DFT results

compound & space group & system & method & remark & result \\
\hline
copper indium oxide Cu2In2O5 & Pna21, no. 33 & - & r2SCAN+U & - & stabilisation energy of spiral magnetic order with respect to the lowest-energy collinear order 0.0 meV per magnetic atom; deviation from collinearity of the nearest mutually rotated spins in the spin spiral 0.00 °; turn angle per unit length of the magnetic spiral 0 ° per nm \\
lanthanum platinum boride La2Pt4B & P21/m, no. 11 & - & r2SCAN & elastically unstable & C11 150 GPa; C12 111 GPa; C13 104 GPa; C22 144 GPa; C23 92.5 GPa; C33 194 GPa \\
manganese cobalt boride Mn3Co20B6 & Fm-3m, no. 225 & - & r2SCAN & - & principal component of the electric field gradient at the boron site 0.29 ×10²¹ V/m²; B-site field-gradient asymmetry parameter 0.00; size of the B NMR quadrupolar coupling C_Q 0.281 MHz; highest nuclear quadrupole resonance frequency of boron 0.140 MHz \\
N & P-1, no. 2 & +1.5% strain applied along the [010] axis & rev-vdW-DF2 & - & conduction-band effective mass 1.35 m_0 \\
potassium sodium manganese fluoride KNaMn2F6 & Cm, no. 8 & - & r2SCAN+U & - & energy above the ground-state hull 19 meV atom⁻¹; density 3.44 g/cm3 \\
Ti2MoAl & Fm-3m & - & r2SCAN & - & reflectivity (450 nm) 54 %; reflectivity (550 nm) 54 %; reflectivity (633 nm) 55 %; reflectivity (650 nm) 56 % \\
iron zirconium sulfide FeZr2S4 & Cm, no. 8 & - & r2SCAN and PBEsol+U & - & wavenumber ν̃ of the most intense IR line 233 1/cm; intensity of the strongest infrared line 652 km/mol; sum of IR intensities 3270 km/mol; highest infrared-active longitudinal optical mode frequency 392 1/cm \\
rhombohedral LiCoO2(0001)/tetragonal CuInS2(103) interface & - & - & r2SCAN+rVV10 with HSE06 band edges & - & valence-band offset (LiCoO2 minus CuInS2) -0.706 eV; conduction-band offset (LiCoO2 minus CuInS2) 2.36 eV \\
strontium copper rhodium oxide Sr3CuRhO6 & C2/c, no. 15 & - & HSE06 & - & largest unsigned sphere-projected magnetic moment among copper sites 0.70 μB; largest unsigned sphere-projected magnetic moment among rhodium sites 0.57 μB \\
intermetallic Ir2CuAl4 & R-3m, no. 166 & - & LDA & - & mean density of states in a window of roughly ±0.2 eV centred on E_F 0.268 states/eV per atom \\
MgTi2CoIr2Al2 & P-4m2, no. 115 & - & r2SCAN & - & size of the Ti NMR quadrupolar coupling C_Q 7.54 MHz; highest nuclear quadrupole resonance frequency of titanium 1.52 MHz; principal component of the electric field gradient at the cobalt site 0.75 ×10²¹ V/m²; Co-site field-gradient asymmetry parameter 0.00; size of the Co NMR quadrupolar coupling C_Q 7.59 MHz; highest nuclear quadrupole resonance frequency of cobalt 1.63 MHz \\
DyHO2 & P21/m & - & r2SCAN & - & net magnetization 1.25 μB/atom \\